Calculated properties

When Ca$_3$Si$_4$ (P6$_3$/m) is calculated with r²SCAN, the K$_0$ is 61 GPa.
When CoZnSi$_2$O$_6$ (Pbca) is calculated with r2SCAN+U shifted to the HSE06 gap, the real part of the refractive index for E ∥ a at 589 nm is 1.76, the refractive index along the b axis at 589 nm is 1.76 and the index of refraction for c-polarized light (589 nm) is 1.75.
When Sr3In2Ga9 (Immm) is calculated with r²SCAN, the cell volume per atom is 22.5 Å³ per atom.
We ran r2SCAN+rVV10 on Cu2ZnSnTe2Se2 (Fmm2) (at 300 K) and found that its frequency at which the normalised accumulated lattice thermal conductivity reaches 50% is 33 cm-1 and its frequency at which the normalised accumulated lattice thermal conductivity reaches 90% is 71 cm-1.